Crystal  Symmetry  Theory  Result
S₃Sc₅SeSi  Cm  PET-MAD-S 1.6 (machine-learned potential)  conventional cell volume 377.6 Å³; number of formula units Z 2
As₂Cr₃Hf₃P  P6̄  r2SCAN+rVV10  conventional cell volume (Z = 1) 133.5 Å³
Ta2RuCu  Cmmm  r2SCAN  unit cell volume 122.4 Å³; number of atoms in the cell 8
Mg₂Pt₉Ru  P4/mmm  r2SCAN  cell volume 181.7 Å³; number of atoms in the cell 12; volume per atom 15.14 Å³